DFT results

Within r2SCAN+rVV10, with independent particles, AgInTe$_{2}$ [I-42d, tetragonal] (gap: own, wavelength: 248, period: 100, width: 30, height: 150) is found to have a film refractive index at 248 nm of 2.29 and a film extinction coefficient at 248 nm of 2.09.